First-principles data

Formula & Space group & Theory & Remark & Result \\
\hline
MgCo$_2$O$_3$ & P3m1, No. 156 & LDA+U & not the ground state & cell volume V (6 atoms) 69.36 Å³ \\
IrCuAl$_4$ & P4/mcc, No. 124 & r2SCAN & - & cell volume 185.9 Å³; number of atoms in the cell 12 \\
HfMoZn$_4$ & F$\bar{4}$3m, No. 216 & revTPSS & - & volume of the unit cell (Z = 4) 338.9 Å³; volume per atom 14.12 Å³ \\
Hf2AlC MAX phase & P63/mmc & PBEsol & - & cell volume V (8 atoms) 130.2 Å³; volume per atom 16.27 Å³ \\